At the r²SCAN level, the SrGe/SiGe(110) interface shows an interface energy per unit area of 0.62 J/m2.